Simulation summary

With r²SCAN+U, we obtain for Rb2CoCl6 (Fm-3m) a cell volume per atom of 26.2 A^3/atom.

With PBE, we obtain for TaNbReB (Amm2, no. 38) a crystal density of 14.01 g/cm3, an energy above the convex hull of competing phases of 45 meV/atom, a cohesive energy (E_coh) of 7.87 eV per atom and a total density of states (TDOS) at EF of 0.27 per eV per atom.

Calculations on Mg2PtSb (F-43m, no. 216) with r²SCAN yield a solar absorptance αs (flat surface) of 39 %, a LSPR quality factor −ε′/ε″ (λ = 633 nm) of 0.32, a reflectivity at 633 nm of 64 % and a T_vis (daylight, 10 nm thick film) of 20 %.

Calculations on Ba3CaTi4O12 (P4mm, no. 99) with r²SCAN yield a crystal density of 5.48 g/cm3 and a cohesive energy (E_coh) of 6.44 eV per atom.